Dy3MgC [#221]
functional: r²SCAN+rVV10
unit cell volume: 121.8 Å³
number of formula units Z: 1

TiWC [#160]
functional: r2SCAN
conventional cell volume (hexagonal axes, Z = 3): 113.6 Å³
volume per atom: 12.62 Å³

Na2YPuS4 [#10]
functional: r2SCAN
cell volume: 186.1 Å³
number of atoms in the cell: 8

Zn2Hg2SeTe3 [#25]
functional: SevenNet-0 (machine-learned potential)
unit-cell volume (8 atoms): 252.1 Å³

RbMnAs3O9 [P-6c2]
functional: PBE+U
unit cell volume (28 atoms): 478.5 Å³

Nb4P4Se3S [C2]
functional: PBEsol
volume of the conventional unit cell: 401.7 Å³
number of formula units Z: 2

RbTaS3 [#33]
functional: r2SCAN
unit-cell volume: 587.8 Å³
number of formula units Z: 4
volume per atom: 29.39 Å³

Ga2O3 [Cmc21]
functional: r2SCAN
unit cell volume: 406.0 Å³
number of atoms in the cell: 40

Ti2MnSe6 [#12]
functional: r²SCAN+rVV10
cell volume (Z = 2): 393.6 Å³

PtCu2Al [#160]
functional: EAM (force field)
unit cell volume (hexagonal axes): 307.6 Å³
number of formula units Z: 6
volume per atom: 12.82 Å³

MgLi2SiTe4 [#121]
functional: vdW-DF-cx
cell volume (Z = 2): 492.0 Å³
volume per atom: 30.75 Å³

InGaNAs [#160]
functional: PBEsol
unit-cell volume (hexagonal axes): 224.3 Å³
number of atoms in the cell: 12